Formula  Symmetry  Functional  Result
triclinic Ni₃Pt₂  P1̄  r²SCAN  elastic constant (C44) 107 GPa; elastic constant (C55) 87.6 GPa; elastic constant (C66) 85.7 GPa; elastic constant (C14) 11.3 GPa; elastic constant (C15) -9.7 GPa; elastic constant (C16) 25.2 GPa
NiSi3P2  P1  r²SCAN  bulk modulus 119 GPa